Computed values

C7H8ClNO2 (P21/c) by r2SCAN+rVV10 → energy above hull (E_hull) 168 meV atom⁻¹, cohesive energy (E_coh) 4.84 eV atom⁻¹, theoretical density 1.56 g/cc
strontium magnesium tin nitride SrMg3SnN4 (Cm) by r²SCAN → shortest Sn–N bond length 2.02 Å, shortest Mg–N bond length 2.03 Å, shortest Sr–N bond length 2.73 Å
hexagonal GeO2, F substitutional on O by HSE (remark: shallow levels aren't counted) → maximum stable defect charge q 1 e, q_min (most negative stable charge) -1 e
Sc2O2(SeO3) (P21/c), at 600 K by r²SCAN → median mean free path of heat carriers 16 nm, median group velocity of heat-carrying phonons 3.1 km s⁻¹, median τ of heat-carrying phonons 5.3 ps